Compound  Space group  System  Method  Remark  net magnetic moment μ [μ_B/atom]
TiRu  -  (110) surface slab, about 9 Å thick, with Fe for the outermost Ti  LDA  -  0.84
KAgInF6  #5  -  r2SCAN  -  0.11
KSc8Ta8C12Br8  P-3m1  -  r2SCAN  -  0.00
NaMn(CN)3  #148  -  r2SCAN  -  0.00
Ga3Mo2Se7  P-6  -  r2SCAN+rVV10  -  0.00
Hf3Fe4P4  #71  -  r2SCAN  -  0.72
CaMgCo4  F-43m  -0.75% uniaxial strain along [001]  PBEsol  -  0.92
PdSbO4  #109  -  r2SCAN  -  0.17
In2Ti4V2N5  P-3m1  -  r2SCAN  -  0.00
Cs4Ce3USe8  #166  -  r2SCAN+rVV10  -  0.38
Y2CrTaO7  #74  -  r2SCAN+U  the magnetic order is undecided  0.27
L12 CrPd3  -  +6.75% shear strain between [110] and [001]  mBEEF  not the ground state  0.80